formula  symmetry  functional  net magnetic moment [μB per formula unit]
CsCl-type LuPd  Pm-3m  OFR2  0.00
ScZr<sub>2</sub>In  P4/mmm  DFT (PBEsol)  0.00